scheelite-type SrMoO4 [I41/a]; B3LYP (remark: of the electrons alone, at long wavelengths); n 1.80; birefringence magnitude 0.00348; vs experimental value: refractive index = 1.94 (scheelite, single crystal)